Simulation summary

1. Mg<sub>3</sub>PbSeTe<sub>3</sub> [Pmm2]: r2SCAN+rVV10 electron effective mass 0.46 electron masses